First-principles data

- MgMn5Se6 [C2/m, No. 12]: r2SCAN vibrational entropy S_vib at T = 50 K 52 J/(mol K), vibrational entropy S_vib at T = 100 K 169 J/(mol K), vibrational entropy S_vib at T = 200 K 344 J/(mol K), vibrational entropy S_vib at T = 298 K 457 J/(mol K), vibrational entropy S_vib at T = 600 K 662 J/(mol K), vibrational entropy S_vib at T = 1000 K 815 J/(mol K)
- BaSr5S6 [C2/m, No. 12]: r2SCAN+rVV10 vibrational entropy S_vib at T = 50 K 41 J/(mol K), vibrational entropy S_vib at T = 100 K 140 J/(mol K), vibrational entropy S_vib at T = 200 K 305 J/(mol K), vibrational entropy S_vib at T = 298 K 414 J/(mol K), vibrational entropy S_vib at T = 600 K 618 J/(mol K), vibrational entropy S_vib at T = 1000 K 769 J/(mol K)
- C40 VSi2 [P6422]: r2SCAN energy above the convex hull 0.0 meV/atom, atomization energy per atom 5.13 eV atom⁻¹, DOS at E_F 0.52 per eV per atom, bare Sommerfeld coefficient 3.69 mJ/(mol K²), mass density 4.75 g cm⁻³; vs expt.: Sommerfeld coefficient = 6.06 mJ/(mol K²) (low-temperature specific heat), density = 4.71 g/cm³ (CrSi2 type, X-ray)
- Ag3Mn3TiS8 [R-3m, No. 166]: r2SCAN energy above the convex hull 23 meV/atom, atomization energy per atom 3.88 eV atom⁻¹, DOS at E_F 0.22 per eV per atom, bare Sommerfeld coefficient 8.0 mJ/(mol K²), mass density 4.76 g cm⁻³
- FeCo4 [I4/m, No. 87]: r2SCAN, quasi-harmonic to first order, at constant pressure, with the electrons' part, if any r2SCAN isobaric heat capacity at room temperature 117.5 J/(mol K)
- ZrFeGe3 [Pbcm]: r2SCAN energy above the convex hull 69 meV/atom, atomization energy per atom 4.73 eV atom⁻¹, DOS at E_F 0.26 per eV per atom, bare Sommerfeld coefficient 3.05 mJ/(mol K²), mass density 7.28 g cm⁻³
- Rh4Co [I4/m, No. 87]: PBEsol+DMFT Sommerfeld parameter γ 32.910 mJ/(mol K²)
- Sr3Au8Ge3 [Pnnm, No. 58]: r2SCAN energy above the convex hull 31 meV/atom, atomization energy per atom 3.72 eV atom⁻¹, DOS at E_F 0.30 per eV per atom, bare Sommerfeld coefficient 9.9 mJ/(mol K²), mass density 11.37 g cm⁻³, formation energy E_f calculated with spin–orbit coupling (SOC) -0.546 eV atom⁻¹
- YCuS2 [P212121]: r2SCAN heat capacity at 50 K and constant volume 28.8 J/(mol K), heat capacity at 100 K and constant volume 59.6 J/(mol K), heat capacity at 200 K and constant volume 85.2 J/(mol K), heat capacity at 298 K and constant volume 92.4 J/(mol K), heat capacity at 600 K and constant volume 98.0 J/(mol K), heat capacity at 1000 K and constant volume 99.2 J/(mol K)
- CuScF5 [C2/c, No. 15]: r2SCAN vibrational entropy S_vib at T = 50 K 12.6 J/(mol K), vibrational entropy S_vib at T = 100 K 45.5 J/(mol K), vibrational entropy S_vib at T = 200 K 112.7 J/(mol K), vibrational entropy S_vib at T = 298 K 166.6 J/(mol K), vibrational entropy S_vib at T = 600 K 277.2 J/(mol K), vibrational entropy S_vib at T = 1000 K 364.0 J/(mol K)
- RhPd2Al3 [P-3m1]: r2SCAN energy above the convex hull 64 meV/atom, atomization energy per atom 5.01 eV atom⁻¹, DOS at E_F 0.42 per eV per atom, bare Sommerfeld coefficient 5.94 mJ/(mol K²), mass density 7.90 g cm⁻³
- MnAsSe [P2_1/c, No. 14]: PBEsol+DMFT Sommerfeld parameter γ 11.169 mJ/(mol K²)
- YIr2B2C [I4/mmm, No. 139]: r2SCAN energy above the convex hull 61 meV/atom, atomization energy per atom 7.03 eV atom⁻¹, DOS at E_F 0.31 per eV per atom, bare Sommerfeld coefficient 4.32 mJ/(mol K²), mass density 11.22 g cm⁻³, formation energy E_f calculated with spin–orbit coupling (SOC) -0.631 eV atom⁻¹
- TaFe [Pm-3m]: PBEsol+DMFT Sommerfeld parameter γ 17.374 mJ/(mol K²)
- AsIF3 [Pc]: r2SCAN+rVV10 energy above the convex hull 45 meV/atom, atomization energy per atom 3.23 eV atom⁻¹, DOS at E_F 0.09 per eV per atom, bare Sommerfeld coefficient 1.10 mJ/(mol K²), mass density 4.06 g cm⁻³, formation energy E_f calculated with spin–orbit coupling (SOC) -1.792 eV atom⁻¹
- LaRh2NiB [P4/mmm, No. 123]: PBEsol+DMFT Sommerfeld parameter γ 1.420 mJ/(mol K²)